Simulation summary

1. cubic LaCu$_{3}$O$_{4}$ (space group No. 223): PBEsol volume of the conventional unit cell (Z = 2) 185.6 Å³
2. tetragonal CuCd$_{2}$GaSe$_{4}$ (space group No. 121): PET-OMat-S (machine-learned potential) volume of the conventional unit cell 416.9 Å³, number of atoms in the cell 16, volume per atom 26.06 Å³
3. CdIn2ZrS6 (space group I41/amd): r²SCAN+rVV10 volume of the conventional unit cell (Z = 8) 1895 Å³
4. Cu6Sn (space group R-3m): GFN1-xTB (tight binding) volume of the conventional unit cell (hexagonal axes) 295.3 Å³, number of atoms in the cell 21
5. monoclinic NaPdPb (space group No. 11): PBEsol volume of the conventional unit cell (Z = 2) 149.6 Å³
6. tetragonal Na$_{2}$FeCdAs$_{2}$ (space group No. 115): PBEsol volume of the conventional unit cell (6 atoms) 123.8 Å³
7. WC-type ZrS (space group No. 187): r2SCAN volume of the conventional unit cell (Z = 1) 35.80 Å³
8. vacancy-ordered double perovskite Cs2GeCl6 (space group Fm-3m): PBE volume of the conventional unit cell 1187 Å³, number of atoms in the cell 36
9. orthorhombic Rb$_{4}$ZrTiSb$_{4}$ (space group No. 23): r2SCAN volume of the conventional unit cell 850.2 Å³, number of formula units Z 2
10. IrB (space group P4/nmm): TM volume of the conventional unit cell (4 atoms) 42.11 Å³
11. K2AuAgTe2 (space group C2/m): PBEsol volume of the conventional unit cell 439.6 Å³, number of formula units Z 2
12. trigonal Bi$_{4}$P$_{2}$S$_{3}$ (space group No. 164): HSE06+D3 volume of the conventional unit cell 228.8 Å³, number of atoms in the cell 9
13. monoclinic La$_{2}$Fe$_{4}$Sb$_{5}$ (space group No. 8): r2SCAN volume of the conventional unit cell 513.0 Å³, number of formula units Z 2
14. rhombohedral EuErTe$_{2}$ (space group No. 166): r²SCAN+rVV10 volume of the conventional unit cell (hexagonal axes) 366.1 Å³, number of formula units Z 3
15. cubic Al$_{3}$InAs$_{4}$ (space group No. 215): GFN1-xTB (tight binding) volume of the conventional unit cell 180.8 Å³, number of formula units Z 1
16. orthorhombic CaNiAl$_{2}$ (space group No. 63): r2SCAN volume of the conventional unit cell 297.9 Å³, number of formula units Z 4
17. orthorhombic La$_{4}$C$_{2}$F$_{5}$ (space group No. 71): r²SCAN+rVV10 volume of the conventional unit cell (22 atoms) 403.0 Å³, volume per atom 18.32 Å³
18. orthorhombic Mg$_{2}$VN$_{3}$ (space group No. 33): r2SCAN volume of the conventional unit cell 289.2 Å³, number of atoms in the cell 24
19. Cr3Si-type Mo$_{3}$Al: PBEsol volume of the conventional unit cell 119.3 Å³, number of atoms in the cell 8
20. orthorhombic La$_{2}$SeSF$_{2}$ (space group No. 44): vdW-DF2 volume of the conventional unit cell 265.9 Å³, number of atoms in the cell 12
21. γ-MoC (space group No. 187): PBEsol volume of the conventional unit cell (2 atoms) 20.32 Å³, volume per atom 10.16 Å³
22. orthorhombic Ba$_{2}$Np$_{2}$O$_{7}$ (space group No. 74): r²SCAN+U volume of the conventional unit cell (44 atoms) 752.8 Å³, volume per atom 17.11 Å³
23. monoclinic MnFeSe$_{2}$I (space group No. 12): r²SCAN+rVV10 volume of the conventional unit cell (Z = 4) 519.0 Å³
24. Y4Sc5Zr2Rh9B16 (space group P-6m2): r2SCAN volume of the conventional unit cell (36 atoms) 455.8 Å³, volume per atom 12.66 Å³
25. rhombohedral CsK$_{2}$BiF$_{6}$ (space group No. 146): CAM-B3LYP volume of the conventional unit cell (hexagonal axes) 665.3 Å³, number of formula units Z 3
26. tetragonal Zn$_{4}$HgO$_{5}$ (space group No. 87): PBEsol volume of the conventional unit cell 213.2 Å³, number of atoms in the cell 20, volume per atom 10.66 Å³
27. AgPd(IO3)3 (space group P-1): MS2 volume of the conventional unit cell 439.6 Å³, number of atoms in the cell 28, volume per atom 15.70 Å³
28. trigonal BiSCl (space group No. 164): r²SCAN+rVV10 volume of the conventional unit cell 168.1 Å³, number of atoms in the cell 6, volume per atom 28.01 Å³
29. triclinic C$_{6}$H$_{5}$ClN$_{2}$ (space group No. 2): rVV10 volume of the conventional unit cell (Z = 2) 316.9 Å³
30. cubic TiPdNi$_{4}$ (space group No. 216): PET-OMat-S (machine-learned potential) volume of the conventional unit cell 294.8 Å³, number of formula units Z 4
31. monoclinic HfSnS$_{4}$ (space group No. 10): vdW-DF volume of the conventional unit cell (6 atoms) 150.8 Å³
32. tetragonal Fe$_{4}$Pt$_{5}$ (space group No. 139): PBEsol volume of the conventional unit cell (18 atoms) 245.6 Å³, volume per atom 13.65 Å³